First-principles data

r²SCAN predicts that FeCo₃BeB [C2] has a unit cell volume (12 atoms) of 109.6 Å³. HSE06 gives CdBeZn₂S₄ [P3m1] a cell volume V (8 atoms) of 158.4 Å³. r²SCAN+D3(BJ) predicts that In₂SSe₂ [P3̄m1] has a volume of the unit cell (5 atoms) of 124.2 Å³ and a volume per atom of 24.84 Å³. PBEsol predicts that Ba₂PbTiO₆ [Fm3̄m] has a unit cell volume of 558.6 Å³ and a number of formula units Z of 4. r²SCAN+rVV10 predicts that RhZrSbSe₅ [C2/m] has a unit cell volume of 767.0 Å³, a number of formula units Z of 4 and a volume per atom of 23.97 Å³. rVV10 predicts that SnAs₄Se₇ [P3̄m1] has a unit cell volume of 297.2 Å³, a number of atoms in the cell of 12 and a volume per atom of 24.77 Å³. PET-OMat-S (machine-learned potential) predicts that CrVO₃ [R3c] has a conventional cell volume (hexagonal axes) of 316.2 Å³ and a number of atoms in the cell of 30. PBEsol gives Ag₇Pd₂ [I4/mmm] a volume of the conventional unit cell (Z = 2) of 289.8 Å³.